Task: estimate the r2SCAN result for Al1 La2 O1 Y1 (space group P4/mmm).
Answer: elastic shear modulus 42.1 GPa, E-modulus 106 GPa, Poisson's coefficient ν 0.26, D_calc 5.63 g/cm3, bulk modulus 73.7 GPa and A^U 0.45